Calculated properties

CsCl-type IrGa (Pm-3m); PBEsol; conventional cell volume (2 atoms) 27.51 Å³